Calculations on Lu3ZrAs4 [Cmmm, No. 65] (with the lattice vectors of Y3ZrAs4) with r2SCAN yield a Debye temperature (elastic) of 310.9 K.
Calculations on ordered PbSn0.5Si0.5P2 [I-4, No. 82] with PET-OMAD-S (machine-learned potential) yield a V/N of 24 A^3/atom.